{"compound": "VWMoPd", "space_group": "P4/nmm", "method": "HSE", "computed band gap [eV]": 0.0}
{"compound": "CoYB₅O₁₀", "space_group": "P2₁/c", "method": "HSE", "computed band gap [eV]": 5.0}
{"compound": "Ga₂RhSr", "space_group": "Pnma", "method": "r²SCAN", "computed band gap [eV]": 0.0}
{"compound": "Ce₃Cs₂S₆", "space_group": "C2/m", "method": "HSE", "computed band gap [eV]": 1.4}
{"compound": "Au₉Hf", "space_group": "C2/m", "method": "r²SCAN", "computed band gap [eV]": 0.0}
{"compound": "ZnLiP₃O₉", "space_group": "P2₁2₁2₁", "method": "HSE", "computed band gap [eV]": 7.4}
{"compound": "Ni2InSn2", "system": "(100) film, about 9 Å thick ({100} on the underlying tetragonal axes)", "method": "v2-sregTM", "computed band gap [eV]": 0.0}
{"compound": "ordered Hg₀.₂₅Cd₀.₇₅Te", "space_group": "P4̄3m", "measured": "Hg0.25Cd0.75Te (alloy, F-43m): optical gap 1.03 eV (film, electrodeposited, annealed at 300 C, optical absorption)", "method": "r2SCANh", "computed band gap [eV]": 1.2}
{"compound": "ErCsS₂", "space_group": "R3̄m", "method": "r²SCAN", "computed band gap [eV]": 0.0}
{"compound": "Rb2AgVS4", "space_group": "Fddd", "method": "r²SCAN", "computed band gap [eV]": 1.6}
{"compound": "CrMn2AsN", "space_group": "I-42m", "method": "HSE", "computed band gap [eV]": 0.0}
{"compound": "Zn₂Ag₂Ba", "space_group": "Fmmm", "method": "HISS", "computed band gap [eV]": 0.0}
{"compound": "Ag₃Pd₆Sb", "space_group": "P2₁/m", "method": "HSE", "computed band gap [eV]": 0.0}
{"compound": "Ag₄RuSc₅", "space_group": "P4/mmm", "method": "r²SCAN", "computed band gap [eV]": 0.0}
{"compound": "C₂₄H₂₂Na₂O₁₂P₄", "space_group": "P1̄", "method": "HSE", "computed band gap [eV]": 3.8}
{"compound": "Gd2S3-type Sc₂O₃", "measured": "Sc2O3 (bixbyite, Ia-3): band gap 6.3 eV", "method": "r²SCAN", "computed band gap [eV]": 2.9}
{"compound": "LaEuGe2O7", "space_group": "C2", "method": "HSE", "computed band gap [eV]": 3.8}
{"compound": "In2AsP", "space_group": "P4/mmm", "method": "r2SCAN+D4", "computed band gap [eV]": 0.0}
{"compound": "FeCuAg₂O₄", "space_group": "P2/m", "method": "HSE", "computed band gap [eV]": 1.3}
{"compound": "PuInF₆", "space_group": "Fm3̄m", "method": "HSE", "computed band gap [eV]": 3.5}
{"compound": "NpIn₂CsBr₆", "space_group": "R3", "method": "r2SCAN+rVV10", "computed band gap [eV]": 1.9}
{"compound": "Mn₅Sr₅O₁₃", "space_group": "P4/m", "method": "HSE", "computed band gap [eV]": 2.0}
{"compound": "V₂CaO₆", "space_group": "C2/m", "method": "HSEsol", "computed band gap [eV]": 4.7}
{"compound": "rock-salt NaF", "space_group": "Fm3̄m", "system": "(111) biaxial strain, ε_∥ = +3%, ε_⊥ = 0", "measured": "unstrained NaF (Fm-3m): band gap 11.5 eV (approximate)", "method": "HSEsol", "computed band gap [eV]": 8.2}